Computed values

Formula & Symmetry & Method & Result \\
\hline
ScWMo & Imma & DFT (r2SCAN) & zz component of the Mo electric-field-gradient tensor in its principal axis system -5.30 ×10²¹ V/m²; asymmetry parameter η of the Mo EFG tensor 0.23; absolute value of eQV_zz/h at the molybdenum nucleus 2.82 MHz; highest NQR transition frequency for Mo 0.837 MHz \\
BaCeV2O8 & P-3m1 & DFT (r2SCAN) & zz component of the V electric-field-gradient tensor in its principal axis system -0.76 ×10²¹ V/m²; asymmetry parameter η of the V EFG tensor 0.00; absolute value of eQV_zz/h at the vanadium nucleus 0.951 MHz; highest NQR transition frequency for V 0.204 MHz \\
Na5SrTaP4 & Cc & DFT (r2SCAN) & zz component of the Sr electric-field-gradient tensor in its principal axis system -5.17 ×10²¹ V/m²; asymmetry parameter η of the Sr EFG tensor 0.02; absolute value of eQV_zz/h at the strontium nucleus 38.1 MHz; highest NQR transition frequency for Sr 6.35 MHz; zz component of the Ta electric-field-gradient tensor in its principal axis system -4.95 ×10²¹ V/m²; asymmetry parameter η of the Ta EFG tensor 0.36 \\
tetragonal SnRhBa & P4/nmm & DFT (r2SCAN) & zz component of the Sn electric-field-gradient tensor in its principal axis system -1.24 ×10²¹ V/m²; asymmetry parameter η of the Sn EFG tensor 0.00 \\
Ti2TaTe6 & C2/m & r2SCAN+rVV10 & zz component of the Ti electric-field-gradient tensor in its principal axis system -3.27 ×10²¹ V/m²; asymmetry parameter η of the Ti EFG tensor 0.11; absolute value of eQV_zz/h at the titanium nucleus 19.5 MHz; highest NQR transition frequency for Ti 4.18 MHz; zz component of the Ta electric-field-gradient tensor in its principal axis system -17.7 ×10²¹ V/m²; asymmetry parameter η of the Ta EFG tensor 0.30 \\
orthorhombic Al$_2$Au$_6$Ti & Fmmm & DFT (r2SCAN) & zz component of the Ti electric-field-gradient tensor in its principal axis system -2.02 ×10²¹ V/m²; asymmetry parameter η of the Ti EFG tensor 0.24; absolute value of eQV_zz/h at the titanium nucleus 12.0 MHz; highest NQR transition frequency for Ti 2.57 MHz; zz component of the Al electric-field-gradient tensor in its principal axis system 0.61 ×10²¹ V/m²; asymmetry parameter η of the Al EFG tensor 0.67 \\
trigonal PuLiCsBr$_6$ & P$\bar{3}$1c & r2SCAN+U & zz component of the Cs electric-field-gradient tensor in its principal axis system -5.24 ×10²¹ V/m²; asymmetry parameter η of the Cs EFG tensor 0.00; absolute value of eQV_zz/h at the cesium nucleus 0.435 MHz; highest NQR transition frequency for Cs 0.093 MHz; zz component of the Li electric-field-gradient tensor in its principal axis system -0.009 ×10²¹ V/m²; asymmetry parameter η of the Li EFG tensor 0.00 \\
Mg4RuPtGe2 & P-6m2 & DFT (r2SCAN) & zz component of the Ru electric-field-gradient tensor in its principal axis system -8.30 ×10²¹ V/m²; asymmetry parameter η of the Ru EFG tensor 0.00; absolute value of eQV_zz/h at the ruthenium nucleus 92.3 MHz; highest NQR transition frequency for Ru 27.7 MHz \\
tetragonal InVSc$_2$N & P4/mmm & DFT (r2SCAN) & zz component of the Sc electric-field-gradient tensor in its principal axis system -6.74 ×10²¹ V/m²; asymmetry parameter η of the Sc EFG tensor 0.22; absolute value of eQV_zz/h at the scandium nucleus 35.8 MHz; highest NQR transition frequency for Sc 7.65 MHz; zz component of the V electric-field-gradient tensor in its principal axis system -9.16 ×10²¹ V/m²; asymmetry parameter η of the V EFG tensor 0.00 \\
cubic Mg$_{23}$Th$_6$ & Fm$\bar{3}$m & DFT (r2SCAN) & zz component of the Th electric-field-gradient tensor in its principal axis system 19.4 ×10²¹ V/m²; asymmetry parameter η of the Th EFG tensor 0.00; absolute value of eQV_zz/h at the thorium nucleus 1460 MHz; highest NQR transition frequency for Th 438 MHz \\
monoclinic Pd$_2$Ni$_3$V$_2$ & C2/m & DFT (r2SCAN) & zz component of the V electric-field-gradient tensor in its principal axis system 1.17 ×10²¹ V/m²; asymmetry parameter η of the V EFG tensor 0.51; absolute value of eQV_zz/h at the vanadium nucleus 1.48 MHz; highest NQR transition frequency for V 0.308 MHz; zz component of the Pd electric-field-gradient tensor in its principal axis system -2.33 ×10²¹ V/m²; asymmetry parameter η of the Pd EFG tensor 0.93 \\
ZrTi5Rh6 & Cmmm & DFT (r2SCAN) & zz component of the Zr electric-field-gradient tensor in its principal axis system -4.19 ×10²¹ V/m²; asymmetry parameter η of the Zr EFG tensor 0.10; absolute value of eQV_zz/h at the zirconium nucleus 17.9 MHz; highest NQR transition frequency for Zr 5.34 MHz \\
CaCr3O(PO4)3 & P21/m & r2SCAN+U & zz component of the Ca electric-field-gradient tensor in its principal axis system 1.53 ×10²¹ V/m²; asymmetry parameter η of the Ca EFG tensor 0.98; absolute value of eQV_zz/h at the calcium nucleus 1.51 MHz; highest NQR transition frequency for Ca 0.290 MHz \\
orthorhombic ScY & Pmma & DFT (r2SCAN) & zz component of the Y electric-field-gradient tensor in its principal axis system -0.91 ×10²¹ V/m²; asymmetry parameter η of the Y EFG tensor 0.46; zz component of the Sc electric-field-gradient tensor in its principal axis system -0.03 ×10²¹ V/m² \\
orthorhombic Ga$_3$Au$_5$Ba & Cmcm & DFT (r2SCAN) & zz component of the Ba electric-field-gradient tensor in its principal axis system -1.83 ×10²¹ V/m²; asymmetry parameter η of the Ba EFG tensor 0.23; absolute value of eQV_zz/h at the barium nucleus 10.4 MHz; highest NQR transition frequency for Ba 5.27 MHz \\
orthorhombic Al$_6$Ru$_5$Mn & Immm & DFT (r2SCAN) & zz component of the Mn electric-field-gradient tensor in its principal axis system 2.77 ×10²¹ V/m²; asymmetry parameter η of the Mn EFG tensor 0.99; absolute value of eQV_zz/h at the manganese nucleus 22.1 MHz; highest NQR transition frequency for Mn 5.85 MHz \\